Simulation summary

1. As₂BaGeMg₄ [P4/mmm, tetragonal]: DFT (r2SCAN) conventional cell volume (8 atoms) 194.9 Å³
2. K2Ag2SeTe [P4mm]: DFT (PBE) unit-cell volume 176.4 Å³, number of atoms in the cell 6
3. Cd₇PbS₈Se₈Zn₈ [P1, triclinic]: DFT (r2SCAN) cell volume (Z = 1) 777.9 Å³
4. WRu2 [I4/mmm]: DFT (r2SCAN) unit cell volume 86.20 Å³, number of atoms in the cell 6
5. TaWTi2N4 [P3m1]: DFT (PBEsol) conventional cell volume (Z = 2) 158.8 Å³
6. CsPrTiS4 [P21/m]: r²SCAN+rVV10 unit cell volume (Z = 2) 406.4 Å³, volume per atom 29.03 Å³
7. L21 MnRh₂Sn: HSE06+D3 unit cell volume (16 atoms) 235.7 Å³
8. AsLaP₅Y₅ [P1, triclinic]: DFT (PBEsol) unit cell volume 276.5 Å³, number of formula units Z 1
9. Be₂F₈GaK [C2/m, monoclinic]: DFT (r2SCAN) unit cell volume (24 atoms) 317.0 Å³, volume per atom 13.21 Å³
10. AuNb₄ [Fmmm, orthorhombic]: PET-OMAD-S (machine-learned potential) unit cell volume 347.0 Å³, number of atoms in the cell 20
11. As₂CoHf₆ [P6̄2m, hexagonal]: DFT (r2SCAN) unit-cell volume (Z = 1) 167.5 Å³
12. AuCsZn₂ [R3m, rhombohedral]: r²SCAN+rVV10 volume of the unit cell (hexagonal axes) 343.0 Å³, number of formula units Z 3
13. GaInSSe [R3m, rhombohedral]: vdW-DF3-opt1 unit cell volume (hexagonal axes) 298.7 Å³, number of formula units Z 3
14. HgF2 [Fm-3m]: DFT (r2SCAN) unit cell volume (Z = 4) 172.1 Å³
15. C₄CaY [P4/nmm, tetragonal]: DFT (PBEsol) unit cell volume 170.5 Å³, number of atoms in the cell 12
16. Ba(IO₃)₂·H₂O [C2/c, monoclinic]: AM05 unit-cell volume (48 atoms) 729.6 Å³